With full matrix elements in PBEsol, on HSE06's bands, we obtain for 3C-aluminum nitride a hole mobility μ_h (full matrix elements) of 26 cm²/Vs.